[r2SCAN+U] hexagonal Ba3Cr2MoO9 [P63/mmc, #194]: modulus of the molybdenum nuclear quadrupole coupling e²Qq/h = 0.961 MHz, max. NQR freq. (Mo) = 0.288 MHz
[r²SCAN] monoclinic BeMg3S2SeTe [Cm, #8], -0.8% strain applied along the [010] axis: V/N = 23.6 Å³ per atom
[r²SCAN] monoclinic Ag3F6In [P21/c, #14]: E above hull = 13 meV per atom, cohesive energy E_c = 3.45 eV per atom, mass density = 6.20 g/cm3
[Hartree-Fock] rhombohedral AlBiO3 [R3m, #160]: median energy of optical transitions = 15.34 eV
[r2SCAN shifted to the HSE06 gap] monoclinic GaLaO5Ti [C2/c, #15]: direct absorption edge (α = 1 μm⁻¹) = 4.71 eV, calculated offset of the absorption onset above the band gap = 0.16 eV, direct absorption edge (α = 10 μm⁻¹) = 5.01 eV, direct contribution to the absorption coefficient at 589 nm = 0.00 per μm, photovoltaic efficiency limit of a 0.5 μm film from direct optical transitions = 0.0 %
[r²SCAN] tetragonal elemental tantalum [P-421m, #113], calculated at 300 K: wavenumber below which vibrational modes carry 50% of the heat current = 56 cm⁻¹, wavenumber below which vibrational modes carry 90% of the heat current = 133 cm⁻¹
[r2SCAN+rVV10] hexagonal Nb2GaC(0001)/tetragonal WSi2(001): work per unit area to separate the interface into two free surfaces = 4.84 J/m^2, shortest nearest-neighbor distance across the interface = 2.41 Å, ΔΦ (Nb2GaC relative to WSi2) = 0.134 eV
[r²SCAN] hexagonal Hf2NbZn6 [P6/mmm, #191]: DOS at E_F with SOC = 0.58 per eV per atom, cohesion energy calculated with SO coupling = 3.24 eV per atom
[HSE06 + spin-orbit coupling] monoclinic Mg3SSe2 [Cc, #9], electrons as charge carriers: maximum power factor per unit relaxation time (PF/τ) at 300 K = 3.2 ×10¹⁰ W/(m K² s), maximum power factor per unit relaxation time (PF/τ) at 600 K = 13 ×10¹⁰ W/(m K² s), maximum power factor per unit relaxation time (PF/τ) at 900 K = 27 ×10¹⁰ W/(m K² s)
[GGA-PBEsol] Li2TeF6 [P-31m], P-31m order with 33% unlike pairs (remark: doubtful): m_h* (harmonic average over directions) = 2.877 m0
[r²SCAN] tetragonal GaZn5 [P4/mmm, #123]: g(E_F) = 0.25 per eV per atom
[SevenNet-l3i5 (machine-learned potential)] rhombohedral BiMg2S [R-3m, #166]: frequency of the lowest Γ-point optical mode (negative values denote imaginary frequencies) = 58.09 cm⁻¹